Calculated properties

When FrKAg2Te2 (P-3m1) is calculated with r2SCANh, the volume of the conventional unit cell (Z = 1) is 211.6 Å³.

We ran PBE0 on monoclinic AlVTe2O8 (P2_1/c, monoclinic) and found that its volume of the unit cell (48 atoms) is 649.4 Å³.